DFT results

## F-43m GaAs(110)/P-4m2 AlGaAs$_{2}$(100) [zincblende (110)] interface
r2SCAN+rVV10 with HSE06 band edges results
VBO (GaAs relative to AlGaAs$_{2}$): 0.302 eV
CBO (GaAs relative to AlGaAs$_{2}$): -0.142 eV
experiment: the interface of GaAs with Ga0.5Al0.5As: valence band offset = 210 meV (GaAs's edge is the higher, deduced from modulation-doped p-channel heterojunction)

## Fm-3m BaO(100)/F-43m GaP(110) interface, coincidence cell 2
r2SCAN+rVV10 with HSE06 band edges results
VBO (BaO relative to GaP): -0.972 eV
CBO (BaO relative to GaP): 0.0422 eV

## F-43m ZnS(110)/Pmc2$_{1}$ AlInN$_{2}$(100) [wurtzite (11-20)] interface
r2SCAN+rVV10 with HSE06 band edges results
VBO (ZnS relative to AlInN$_{2}$): 0.101 eV
CBO (ZnS relative to AlInN$_{2}$): 0.990 eV

## C2/m Sc$_{2}$Si$_{2}$O$_{7}$(110)/P-42$_{1}$m AgYTe$_{2}$(100) interface
r2SCAN+rVV10 with HSE06 band edges results
VBO (Sc$_{2}$Si$_{2}$O$_{7}$ relative to AgYTe$_{2}$): -4.00 eV
CBO (Sc$_{2}$Si$_{2}$O$_{7}$ relative to AgYTe$_{2}$): 0.95 eV

## Pa-3 ZnSe2(100) on P4mm BaTiO3(100)
r2SCAN+rVV10 with HSE06 band edges results
VBO (ZnSe$_{2}$ relative to BaTiO$_{3}$): 1.87 eV
CBO (ZnSe$_{2}$ relative to BaTiO$_{3}$): 0.239 eV

## Pm-3m KMnF$_{3}$(100)/Pm-3m RbMnF$_{3}$(100) interface
r2SCAN+rVV10 with HSE06 band edges results
VBO (KMnF$_{3}$ relative to RbMnF$_{3}$): 0.681 eV
CBO (KMnF$_{3}$ relative to RbMnF$_{3}$): 0.272 eV

## Pnma BeAl$_{2}$O$_{4}$(100)/Cmc2$_{1}$ SrBi$_{2}$Ta$_{2}$O$_{9}$(110) interface
r2SCAN+rVV10 with HSE06 band edges results
VBO (BeAl$_{2}$O$_{4}$ relative to SrBi$_{2}$Ta$_{2}$O$_{9}$): 0.231 eV
CBO (BeAl$_{2}$O$_{4}$ relative to SrBi$_{2}$Ta$_{2}$O$_{9}$): 4.90 eV

## Ibam SiSe$_{2}$(100)/P2$_{1}$2$_{1}$2$_{1}$ BaGeO$_{3}$(001) interface
r2SCAN+rVV10 with HSE06 band edges results
VBO (SiSe$_{2}$ relative to BaGeO$_{3}$): 0.669 eV
CBO (SiSe$_{2}$ relative to BaGeO$_{3}$): -2.18 eV

## I-42d ZnSnAs$_{2}$(110)/P-4m2 AlGaAs$_{2}$(112) [zincblende (110)] interface, coincidence cell 3
r2SCAN+rVV10 with HSE06 band edges results
remark: not checked against measurements
VBO (ZnSnAs$_{2}$ relative to AlGaAs$_{2}$): 0.38 eV
CBO (ZnSnAs$_{2}$ relative to AlGaAs$_{2}$): -0.73 eV

## F-43m HoNiSb(100)/P4mm BaTiO$_{3}$(100) interface
r2SCAN+rVV10 with HSE06 band edges results
remark: 4f levels left out
VBO (HoNiSb relative to BaTiO$_{3}$): 3.25 eV
CBO (HoNiSb relative to BaTiO$_{3}$): 0.376 eV

## cubic Tl2PtCl6(110) with a rhombohedral AlF3(10-14) overlayer
r2SCAN+rVV10 with HSE06 band edges results
VBO (AlF$_{3}$ relative to Tl$_{2}$PtCl$_{6}$): -4.79 eV
CBO (AlF$_{3}$ relative to Tl$_{2}$PtCl$_{6}$): 3.40 eV

## P-3m1 BaMg$_{2}$P$_{2}$(0001)/I4$_{1}$/amd GdVO$_{4}$(100) interface
r2SCAN+rVV10 with HSE06 band edges results
remark: 4f levels left out
VBO (BaMg$_{2}$P$_{2}$ relative to GdVO$_{4}$): 3.81 eV
CBO (BaMg$_{2}$P$_{2}$ relative to GdVO$_{4}$): 1.10 eV

## Fm-3m ZrO$_{2}$(111)/Fm-3m LiCl(100) interface
r2SCAN+rVV10 with HSE06 band edges results
VBO (ZrO$_{2}$ relative to LiCl): -0.03 eV
CBO (ZrO$_{2}$ relative to LiCl): -2.92 eV

## Pna2$_{1}$ CdP$_{2}$(100)/F-43m GaAs(110) interface
r2SCAN+rVV10 with HSE06 band edges results
VBO (CdP$_{2}$ relative to GaAs): -0.625 eV
CBO (CdP$_{2}$ relative to GaAs): 0.187 eV

## Pnma LaFeO3(110) on P63/mmc MoSe2(0001)
r2SCAN+rVV10 with HSE06 band edges results
VBO (LaFeO$_{3}$ relative to MoSe$_{2}$): -0.764 eV
CBO (LaFeO$_{3}$ relative to MoSe$_{2}$): 1.49 eV

## P2/c YTaO$_{4}$(001)/P2$_{1}$/c TaON(100) interface, coincidence cell 2
r2SCAN+rVV10 with HSE06 band edges results
VBO (YTaO$_{4}$ relative to TaON): -1.87 eV
CBO (YTaO$_{4}$ relative to TaON): 0.689 eV

## P-3m1 La$_{2}$O$_{2}$Se(0001)/R-3m RbTmO$_{2}$(0001) interface
r2SCAN+rVV10 with HSE06 band edges results
remark: 4f levels left out
VBO (La$_{2}$O$_{2}$Se relative to RbTmO$_{2}$): -2.12 eV
CBO (La$_{2}$O$_{2}$Se relative to RbTmO$_{2}$): -3.97 eV

## P-43m Cu$_{3}$TaSe$_{4}$(110)/Fd-3m MgAl$_{2}$O$_{4}$(110) interface
r2SCAN+rVV10 with HSE06 band edges results
VBO (Cu$_{3}$TaSe$_{4}$ relative to MgAl$_{2}$O$_{4}$): 3.58 eV
CBO (Cu$_{3}$TaSe$_{4}$ relative to MgAl$_{2}$O$_{4}$): -1.30 eV

## C222$_{1}$ BaNb$_{2}$O$_{6}$(021)/F-43m GaAs(100) interface
r2SCAN+rVV10 with HSE06 band edges results
VBO (BaNb$_{2}$O$_{6}$ relative to GaAs): -4.31 eV
CBO (BaNb$_{2}$O$_{6}$ relative to GaAs): -1.28 eV

## Fm-3m GeTe(100)/Im-3 IrP$_{3}$(100) interface
r2SCAN+rVV10 with HSE06 band edges results
VBO (GeTe relative to IrP$_{3}$): -0.196 eV
CBO (GeTe relative to IrP$_{3}$): -0.610 eV

## R-3m BaTiF6(11-20) on Fm-3m LiBr(110)
r2SCAN+rVV10 with HSE06 band edges results
VBO (BaTiF$_{6}$ relative to LiBr): -4.05 eV
CBO (BaTiF$_{6}$ relative to LiBr): -3.54 eV

## P6$_{3}$mc CdS(11-20)/I4/mmm Ba$_{2}$ZrS$_{4}$(001) interface
r2SCAN+rVV10 with HSE06 band edges results
VBO (CdS relative to Ba$_{2}$ZrS$_{4}$): 0.279 eV
CBO (CdS relative to Ba$_{2}$ZrS$_{4}$): 1.11 eV

## Pnma GeSe(100)/Fm-3m MgO(100) interface
r2SCAN+rVV10 with HSE06 band edges results
VBO (GeSe relative to MgO): 1.33 eV
CBO (GeSe relative to MgO): -4.03 eV

## P6$_{3}$mc InN(10-10)/Cmc2$_{1}$ Si$_{2}$N$_{2}$O(100) interface
r2SCAN+rVV10 with HSE06 band edges results
VBO (InN relative to Si$_{2}$N$_{2}$O): 1.48 eV
CBO (InN relative to Si$_{2}$N$_{2}$O): -4.49 eV

## F-43m GaP(111)B on F-43m AlAs(111)A, fit 3
DFT-HSE06 results
remark: not checked against measurements
VBO (GaP relative to AlAs): -0.03 eV
CBO (GaP relative to AlAs): 0.21 eV

## P6$_{3}$/mmc MoTe$_{2}$(0001)/P3$_{1}$21 Te(10-10) interface
r2SCAN+rVV10 with HSE06 band edges results
VBO (MoTe$_{2}$ relative to Te): -0.46 eV
CBO (MoTe$_{2}$ relative to Te): 0.34 eV

## P-3m1 CaMg$_{2}$As$_{2}$(0001)/Fm-3m ScN(100) interface
r2SCAN+rVV10 with HSE06 band edges results
VBO (CaMg$_{2}$As$_{2}$ relative to ScN): 0.48 eV
CBO (CaMg$_{2}$As$_{2}$ relative to ScN): 1.40 eV

## Pnma BiCuS$_{2}$(100)/C2/c Bi$_{2}$Ti$_{4}$O$_{11}$(100) interface
r2SCAN+rVV10 with HSE06 band edges results
VBO (BiCuS$_{2}$ relative to Bi$_{2}$Ti$_{4}$O$_{11}$): 2.22 eV

## R3c BiFeO$_{3}$(11-20)/F-43m ZnS(110) interface
r2SCAN+rVV10 with HSE06 band edges results
VBO (BiFeO$_{3}$ relative to ZnS): -0.87 eV
CBO (BiFeO$_{3}$ relative to ZnS): -0.89 eV

## film of tetragonal BaTiO3(110) on orthorhombic LaCrO3(100)
r2SCAN+rVV10 with HSE06 band edges results
VBO (BaTiO$_{3}$ relative to LaCrO$_{3}$): -0.78 eV
CBO (BaTiO$_{3}$ relative to LaCrO$_{3}$): -1.90 eV

## Pnma Mg$_{2}$SiO$_{4}$(100)/P6$_{3}$/mmc MoTe$_{2}$(0001) interface
r2SCAN+rVV10 with HSE06 band edges results
VBO (Mg$_{2}$SiO$_{4}$ relative to MoTe$_{2}$): -1.50 eV
CBO (Mg$_{2}$SiO$_{4}$ relative to MoTe$_{2}$): 4.08 eV

## P4/nmm LaOF(101)/P-3m1 La$_{2}$O$_{3}$(0001) interface
r2SCAN+rVV10 with HSE06 band edges results
VBO (LaOF relative to La$_{2}$O$_{3}$): -0.109 eV
CBO (LaOF relative to La$_{2}$O$_{3}$): 1.01 eV